Calculated properties

compound; symmetry; system; functional; remark; result
In4IrRhLa2; Amm2, no. 38; -; DFT-r2SCAN; -; states at Fermi level with spin-orbit coupling 0.43 per eV per atom
CuSe4S2Br2(1 1 1) slab; P-1, no. 2; -; r²SCAN+rVV10; -; surface energy 0.18 J/m²
SrPdSe2O6; C2/c, no. 15; -; DFT-r2SCAN; -; elastic constant (C46) 11.8 GPa
IrGaS; Pmn21; -; DFT-HSE06; -; lowest optical phonon at the zone centre (negative if imaginary) 96.35 cm⁻¹
ScBi2YO6; R3, no. 146; -; DFT-r2SCAN; -; "largest Pockels coefficient 17.5 pm/V; largest n3r 204 pm/V; largest n3r over the permittivity along the field 7.33 pm/V"
In5MgTe8; C2, no. 5; -; r²SCAN+rVV10; metallic, and in good metals electrons carry most of the heat; "longitudinal sound speed 2.34 km/s; transverse sound speed 1.12 km/s; mean sound speed 1.26 km/s; Debye temperature 113 K; minimum lattice thermal conductivity 0.23 W/(m K)"
InScF4; C2/c, no. 15; -; DFT-r2SCAN; -; "nearest neighbours (Sc–F) 2.00 Å; nearest neighbours (In–F) 2.42 Å"
NaCl(110)/CaP(10-10) stack, lattice match 2; -; -; r²SCAN+rVV10; -; "work of separation 0.853 J/m²; shortest distance across 2.75 Å; interface dipole 0.289 eV"
Zn4ScY; P6/mmm, no. 191; -; DFT-r2SCAN; -; volume 18.6 Å³ per atom
ULi4K2O6; P-3m1, no. 164; -; DFT-HSE06; -; "electronic permittivity 2.95; refractive index 1.72; birefringence 0.021; reflectance below the gap 0.070; electronic polarisability 16.6 Å³ per formula unit"
PtBa3O4; I4/mmm, no. 139; ε_biax = +1% in the (001) plane; r²SCAN+SOC; -; volume 18.5 Å³ per atom
CrNi3Sb4; P-3m1; -; DFT-r2SCAN; -; net magnetic moment 0.46 μB per atom
SnAu3Sr2; Imm2, no. 44; -; DFT-r2SCAN; -; "interband ε2 (0.5 eV) 60; interband ε2 (0.75 eV) 43; interband ε2 (1 eV) 26; interband ε2 (1.25 eV) 21; interband ε2 (1.5 eV) 14; interband ε2 (2 eV) 9.5"
CoSbS(1 0 0) slab; P213, no. 198; treated as non-magnetic; DFT-r2SCAN; -; surface ionization energy 4.96 eV
AgI2Cl4; Imm2, no. 44; -; r²SCAN+rVV10; -; "exfoliation energy 13.2 meV/Å²; exfoliation energy 86 meV/atom; layer states at Fermi level 0.48 per eV per atom; layer step in vacuum level 0.43 eV; layer net moment 0.32 μB per formula unit"
rhombohedral UGd6O12; -; -; r²SCAN shifted to the HSE06 gap; -; "onset of direct absorption at 1 per μm 4.36 eV; calculated onset above band gap 0.76 eV; onset of direct absorption at 10 per μm 5.01 eV; direct absorption at 589 nm 0.00 per μm; efficiency of an ideal solar cell 0.5 μm thick by direct absorption 0.2 %"